First-principles data

We ran r²SCAN on Ag2SbAsS4 [Imma] and found that its threshold photon energy ħω_ib for interband absorption is 1.03 eV, its opaque-surface solar absorptance α_sol is 48 %, its VLT (10 nm film) is 12 %, its width of the energy range where the principal components of Re ε differ in sign is 0.00 eV and its average interband dielectric loss factor ε″ over the 800–2500 nm band is 4.7.
When Cu4MgCa2 [I4/mcm] is calculated with r²SCAN, the Im ε_inter at ħω = 3 eV is 5.6 and the Im ε_inter at ħω = 5 eV is 3.6.
When PtZnTeO6 [P4_2nm] is calculated with r²SCAN, the distance to the convex hull is 0.0 meV atom⁻¹, the cohesive energy E_c is 4.00 eV/atom, the density is 8.13 g/cm3 and the heat of formation with spin-orbit effects included is -1.060 eV/atom.
We ran r²SCAN on Rh8MgLa3 [R3m] and found that its Im ε_inter at ħω = 3 eV is 16 and its Im ε_inter at ħω = 5 eV is 9.3.
When L12 AlCu3 [Pm-3m] is calculated with r²SCAN, the RMS Fermi velocity v_F,rms is 11.92 10⁵ m/s, the plasma frequency along the a axis is 9.27 eV, the b-axis plasma frequency is 9.27 eV and the c-axis plasma frequency is 9.27 eV.
We ran HSE06 on RbTlSe2 [I4/mcm] and found that its calculated band gap E_g is 1.91 eV.
When RuMg2Li3O6 [C2/m] is calculated with r²SCAN, the valence-band separation E_v1 − E_v2 within the VBM spin channel is 0.18 eV.
We ran r²SCAN on CoMn [Pmma] (at p = 8 GPa) and found that its lowest optical phonon frequency at Γ (imaginary shown as negative) is 163.4 cm-1.
When LiCaGaF6 [P-31c] is calculated with r²SCAN, the n(Ga 4s) per atom summed over filled states is 0.4, the mean energy of the filled gallium 4s states measured from the valence band edge is -4.38 eV, the n(Ga 4p) per atom summed over filled states is 0.6, the mean energy of the filled gallium 4p states measured from the valence band edge is -2.57 eV, the n(F 2p) per atom summed over filled states is 5.7 and the mean energy of the filled fluorine 2p states measured from the valence band edge is -1.09 eV.
When Cd5Se3Te2 [R3m] (uniaxial strain ε = -0.75% along [0001]) is calculated with bond-order (force field), the lowest optical phonon frequency at Γ (imaginary shown as negative) is 30.97 cm-1.
When In2Al2PAsSb2 [Fmm2] (uniaxial strain ε = +1% along [100]) is calculated with PET-OMat-S (machine-learned potential), the lowest optical phonon frequency at Γ (imaginary shown as negative) is 59.22 cm-1.
We ran r2SCAN+rVV10 on Ca3SnSe4 [P4/mmm] (at 300 K) and found that its median free path of the heat carriers is 11 nm, its median group velocity v_g of the heat carriers is 2.1 km/s and its median relaxation time of heat-carrying phonons is 5.0 ps.